Computed values

## KCo2ScS4 [P-3m1]
r²SCAN, by a search for non-collinear orders results
total magnetic moment allowing for noncollinear order: 0.00 μB per formula unit